{"formula": "InLa₃Te₆", "sg": "Cmc2₁", "xc": "r2SCAN+rVV10", "me* [mₑ]": 0.68}
{"formula": "Ba₃O₆Sn₂Sr", "sg": "P-3m1", "xc": "EV93", "me* [mₑ]": 0.63}
{"formula": "ordered CdS₀.₄Te₀.₆", "sg": "I-4m2", "xc": "r2SCAN", "me* [mₑ]": 0.10}
{"formula": "Al₄As₄InSb", "sg": "I-4m2", "case": "biaxially strained by +2.4% in the (001) plane, cell otherwise fixed", "xc": "TASK", "me* [mₑ]": 0.16}
{"formula": "BeMg₃SSeTe₂", "sg": "Cm", "xc": "PBEsol+D3(BJ)", "me* [mₑ]": 0.22}
{"formula": "CaBi2O6", "sg": "P-31m", "xc": "PBEsol", "me* [mₑ]": 0.34}
{"formula": "kagome-staircase nickel orthovanadate", "xc": "r2SCAN+U", "me* [mₑ]": 6.30}
{"formula": "FeN (iron mononitride)", "sg": "Pmmn", "xc": "r2SCAN", "me* [mₑ]": 2.80}